First-principles data

[DFT-PBEsol] Cs2LiAgCl4 (space group P4mm, tetragonal): unit cell volume (Z = 1) = 231.4 Å³